Task: estimate the r2SCAN+rVV10 result for NaCd2InTe4 (I-4, #82).
Answer: calculated density 5.04 g/cm³, energy relative to competing phases 37 meV/atom and cohesive energy of the solid 2.64 eV/atom

Q: What does r2SCAN give for Cs2Cd3S4 (Ibam, #72)?
A: The calculated density is 4.52 g/cm³, the energy relative to competing phases is -37 meV/atom and the cohesive energy of the solid is 2.89 eV/atom.

Q: What does PBE give for Na2SnTeO6 (R3, #146)?
A: The calculated density is 4.71 g/cm³, the energy relative to competing phases is -35 meV/atom and the cohesive energy of the solid is 4.15 eV/atom.

Q: What does rev-vdW-DF2 give for BiBr (C2/m, #12)?
A: The calculated density is 6.82 g/cm³ and the energy relative to competing phases is 23 meV/atom.